a-S-Ge (27 at.% Ge, balance S) | r2SCAN+rVV10 (remark: a learned potential made the glass) | high-frequency dielectric constant 4.20 | static dielectric constant ε0 5.41
a-Sn-Si-Zn-O (cation ratio Sn:Si:Zn = 80:12:8) | r2SCAN+rVV10 (remark: a learned potential made the glass) | high-frequency dielectric constant 4.05 | static dielectric constant ε0 14.9